[r2SCAN+rVV10] RbAg2BrCl2 (space group P21/m): mean Bader basin volume (Rb) = 28.5 Å³, mean Bader basin volume (Ag) = 20.1 Å³, mean Bader basin volume (Br) = 35.0 Å³, mean Bader basin volume (Cl) = 30.5 Å³
[r²SCAN] In5Ga2Sn5 (space group C2/m): mean Bader basin volume (In) = 25.0 Å³, mean Bader basin volume (Ga) = 21.5 Å³, mean Bader basin volume (Sn) = 27.9 Å³
[r2SCAN+rVV10] NaGaSiSe4 (space group Cmcm): mean Bader basin volume (Na) = 9.4 Å³, mean Bader basin volume (Ga) = 14.6 Å³, mean Bader basin volume (Si) = 8.4 Å³, mean Bader basin volume (Se) = 36.2 Å³
[r2SCAN+rVV10] Se3TeV2 (space group P-6m2, No. 187): mean Bader basin volume (V) = 10.3 Å³, mean Bader basin volume (Te) = 30.3 Å³, mean Bader basin volume (Se) = 26.8 Å³